Simulation summary

Q: What does r2SCAN give for KScF4 (potassium tetrafluoroscandate) (C2/m)?
A: The energy of formation is -3.9 eV per atom.

Q: What does r2SCAN give for Pt14PdRu (P4/mmm)?
A: The energy of formation is 0.0 eV per atom.

Task: estimate the PBEsol result for AuAgRb8Br6 (Immm).
Answer: energy of formation -1.4 eV per atom

Q: What does r²SCAN+U give for Ac3Cu2CoO9 (P-3m1)?
A: The energy of formation is -2.4 eV per atom.

Q: What does HSE06 give for Cu2GeO3 (Cm) (NM calculation)?
A: The energy of formation is -1.1 eV per atom.

Task: estimate the PBEsol result for MgB2C2 (P222_1).
Answer: energy of formation -0.1 eV per atom

Task: estimate the r²SCAN+U+rVV10 result for CrTlK2Cl8 (P2/m).
Answer: energy of formation -1.5 eV per atom

Task: estimate the r2SCAN result for CrAs (chromium arsenide) (P6_3/mmc).
Answer: energy of formation -0.4 eV per atom

Q: What does PET-OMat-S (machine-learned potential) give for HfW2AlC2 (P63/mmc)?
A: The energy of formation is -0.4 eV per atom.

Task: estimate the r2SCAN result for In4PdMg (I4/mcm).
Answer: energy of formation -0.3 eV per atom

Q: What does MS-B86bl give for ordered InTe0.5Se0.5 (P3m1) (remark: doubtful: it includes the strain energy of another functional's geometry)?
A: The energy of formation is -0.4 eV per atom.

Task: estimate the r2SCAN result for a random mixed crystal of Al0.633Mn0.367As (F-43m).
Answer: energy of formation -0.4 eV per atom

Q: What does PBEsol+D3(BJ) give for Zn6Se5O (Pm) (remark: doubtful: it includes the strain energy of another functional's geometry)?
A: The energy of formation is -0.6 eV per atom.

Task: estimate the HSE06 result for ordered Mg0.5Zn0.5S (R3m).
Answer: energy of formation -1.3 eV per atom

Task: estimate the r2SCAN result for Mg3PbCs4F12 (R-3m).
Answer: energy of formation -3.3 eV per atom

Q: What does r2SCAN give for InGaAlSb3 (P3m1)?
A: The energy of formation is -0.2 eV per atom.

Q: What does r2SCAN give for IrCoTi4 (I4_1md)?
A: The energy of formation is -0.5 eV per atom.

Task: estimate the r²SCAN+rVV10 result for MnNS (C2/m).
Answer: energy of formation -0.7 eV per atom

Task: estimate the r2SCAN result for In4Ag2Sc (P4/mmm).
Answer: energy of formation -0.2 eV per atom

Q: What does r2SCAN give for Zr3Ti2Al3 (P63/mcm)?
A: The energy of formation is -0.4 eV per atom.

Task: estimate the r2SCAN result for Ru2HfSc (P4/mmm).
Answer: energy of formation -0.8 eV per atom

Task: estimate the MS-B86bl result for RhIrSr (Imma).
Answer: energy of formation -0.1 eV per atom

Task: estimate the LDA result for PtRuW2 (I4/mmm) (remark: doubtful: it includes the strain energy of another functional's geometry).
Answer: energy of formation -0.2 eV per atom

Q: What does r2SCAN give for Pb3S2Se (P-3m1)?
A: The energy of formation is -0.7 eV per atom.